Calculated properties

* AlN, +1% isotropic strain within the (0001) plane: DFT (PBEsol) calculated direct gap Eg,dir 3.874 eV [experiment: unstrained AlN (2H, P63mc): band gap = 6.2 eV (direct)]
* ordered In0.5Al0.5Sb (space group P-4m2, No. 115), -2.25% isotropic strain within the (001) plane: GW (G0W0 from PBE) calculated direct gap Eg,dir 1.171 eV